C12H17NO4S (No. 4); r2SCAN+rVV10; number of electrons in occupied 2p states per C atom: 2.8; occupied C 2p band center relative to the valence band maximum: -4.81 eV; number of electrons in occupied 1s states per H atom: 0.7; occupied H 1s band center relative to the valence band maximum: -5.25 eV; number of electrons in occupied 2p states per O atom: 4.6; occupied O 2p band center relative to the valence band maximum: -3.82 eV
BaAg4O3 (Pbcn); r²SCAN; ρ_calc: 7.16 g/cc; energy above the convex hull of competing phases: 7 meV/atom; E_coh: 3.63 eV per atom
Cs3Mg2PuCl9 (No. 164); r2SCAN+rVV10; computed bandgap: 0.44 eV
GdCuSb2 (No. 129); r²SCAN; largest sphere-integrated spin magnetic moment: 7.09 μ_B
monoclinic ZrO2 (No. 14), O vacancy defect complexed with a Cl-on-O substitution; HSE06 (remark: Cl_O–v_O(+5) may not be converged; the host may rearrange around Cl_O(+3)); binding energy for (Cl_O–v_O)••••• formed from Cl_O••• + v_O•• (positive means attraction): -0.17 eV
LaCrF7 (No. 14); r2SCAN+U; hole effective density of states (Nv) at room temperature: 1.2e+21 per cm³; separation of the two highest valence bands in the VBM spin channel: 0.00 eV; E_VBM − E_VBM(opposite spin): 1.31 eV
magnesite (MgCO3), native Mg interstitial; r2SCAN with HSE06 band edges (remark: further charges may be stable); unpaired electron count at charge +2: 0.00; unpaired electron count at charge +1: 1; unpaired electron count at charge 0: 0.00
AcRhSbO6 (P-31c), 121Sb Mössbauer spectrum; r²SCAN; isomeric shift of Sb referred to InSb: 6.96 mm/s
AsN2Se2 (No. 12); r2SCAN+rVV10; volume per atom: 22.4 Å³ per atom
RbLaS2 (No. 166); rMGGAC; conduction-band effective mass: 0.67 m_e
Hf2TaSSe5 (No. 8); rVV10; N(E) within ~0.2 eV of E_F: 0.345 states/eV per atom; modulus of rigidity (Hill average): 25.12 GPa; aggregate Young's modulus Y (VRH): 61.92 GPa; Poisson's ratio (Voigt–Reuss–Hill average): 0.233
NiGaGe (F-43m), (111) surface, ending in Ga over Ni and, on the other side, ending in Ge over Ni; r²SCAN; averaged surface energy E_surf: 1.10 J m-2; average of the principal surface stresses (mean of both faces, tension positive): 1.0 N/m